Calculated properties

According to r2SCAN+rVV10, InZr3Te6 (space group P-31m) has a volume of the unit cell (10 atoms) of 340.0 Å³ and a volume per atom of 34.00 Å³.